First-principles data

Formula  Space group  Case  Functional  Remark  Highest-frequency Γ mode without LO–TO splitting [cm^-1]
ordered W$_{0.25}$Mo$_{0.75}$S$_{2}$  P-6m2  [1-100], [0001] shear strain component = +2.25%  rVV10  without LO-TO splitting  446